Co₅Rh₆Al₅ (No. 51) by PBEsol → volume of the unit cell 396.5 Å³, number of formula units Z 2
MnCo₃Al₄ (No. 123) by PET-OMat-S (machine-learned potential) → volume of the unit cell 95.53 Å³, number of atoms in the cell 8
Rh₂Sb (No. 62) by r2SCAN → volume of the unit cell 193.0 Å³, number of atoms in the cell 12
HfSb (No. 194) by r²SCAN+rVV10 → volume of the unit cell (Z = 2) 98.16 Å³
TbHoCo₄ (No. 216) by r2SCAN → volume of the unit cell 364.1 Å³, number of formula units Z 4, volume per atom 15.17 Å³
LiBiNb₂O₆ (No. 123) by PET-OMAD-S (machine-learned potential) → volume of the unit cell 127.2 Å³, number of atoms in the cell 10
Ce₃Hf₂ZrP₆ (No. 12) by r2SCAN → volume of the unit cell 512.2 Å³, number of atoms in the cell 24, volume per atom 21.34 Å³
HfZr₃CN₃ (No. 25) by PET-OMat-S (machine-learned potential) → volume of the unit cell (Z = 1) 98.03 Å³, volume per atom 12.25 Å³